Compound  Space group  Functional  Result
Na3Zn2O4  Pnnm  r2SCAN  unit cell volume 221.0 Å³; number of formula units Z 2
C2GeMo4Si3Sr2  #107  r2SCAN  unit cell volume (24 atoms) 401.1 Å³
dicobalt silicide  #62  revPBE  unit cell volume (Z = 4) 129.8 Å³; volume per atom 10.82 Å³
In2Pd6Sc3Y  #71  r2SCAN  unit cell volume 435.9 Å³; number of formula units Z 2
cesium tin chloride  #160  r²SCAN+rVV10  unit cell volume (hexagonal axes, 15 atoms) 509.9 Å³; volume per atom 33.99 Å³
Ge3TaTi2  #13  LAK  unit cell volume (12 atoms) 208.6 Å³
MgZn5  #155  LDA  unit cell volume (hexagonal axes, 18 atoms) 263.2 Å³
Al31Ge16BS16  P2  r²SCANh  unit cell volume 1374 Å³; number of atoms in the cell 64
CoAl2Cu  P4/mmm  r²SCAN+rVV10  unit cell volume (4 atoms) 48.30 Å³
InLa3  #225  RPBE  unit cell volume (16 atoms) 560.4 Å³
SrRh2As2  I4/mmm  AM05  unit cell volume (Z = 2) 193.2 Å³
Co2Sc3Sn  #123  PBEsol  unit cell volume (Z = 1) 102.2 Å³
OSSb  #139  r2SCAN  unit cell volume 208.3 Å³; number of formula units Z 4; volume per atom 17.36 Å³
NiPd3Pt3Sn  #38  SOGGA  unit cell volume 234.2 Å³; number of formula units Z 2
GeO8Sn3  #121  MACE-MPA-0 (machine-learned potential)  unit cell volume 269.1 Å³; number of atoms in the cell 24
CdRhYZn3  #160  PBEsol  unit cell volume (hexagonal axes, 18 atoms) 294.8 Å³
CMn4OsTcZn2  #47  r2SCAN  unit cell volume (Z = 1) 116.2 Å³; volume per atom 12.91 Å³
AuNbZn2  #65  r²SCAN+SOC  unit cell volume (Z = 2) 125.8 Å³
GaSi2P  I-42d  r2SCAN  unit cell volume (16 atoms) 319.6 Å³; volume per atom 19.97 Å³
Mg2MnOsO6  P21/c  PBE+U  unit cell volume (Z = 2) 211.2 Å³
AlGaN4Sc2  #82  PBEsol  unit cell volume 200.2 Å³; number of atoms in the cell 16
BCeRh3  #221  r2SCAN  unit cell volume (5 atoms) 75.25 Å³; volume per atom 15.05 Å³
AgGa2Pd2  #164  LDA  unit cell volume (5 atoms) 81.06 Å³
NbO6SnSr2  #123  LDA  unit cell volume 129.9 Å³; number of atoms in the cell 10; volume per atom 12.99 Å³
FeNiO6Ti2  #2  r²SCAN+U  unit cell volume 207.4 Å³; number of formula units Z 2
TiSiS2  Pmm2  rev-vdW-DF2  unit cell volume (4 atoms) 70.09 Å³; volume per atom 17.52 Å³
xenon  #225  rVV10  unit cell volume 217.4 Å³; number of atoms in the cell 4
Co2LaPb2Zr  #164  MACE-MPA-0 (machine-learned potential)  unit cell volume 135.3 Å³; number of formula units Z 1
Bi2PbSb2Te7  #156  rev-vdW-DF2  unit cell volume 405.2 Å³; number of formula units Z 1
Cl2LiRb  #63  r2SCAN  unit cell volume (16 atoms) 428.4 Å³
Cl6Fr2U  #164  r²SCAN+U  unit cell volume (9 atoms) 312.0 Å³
rock-salt TiC  Fm-3m  MS-B86bl  unit cell volume 81.78 Å³; number of formula units Z 4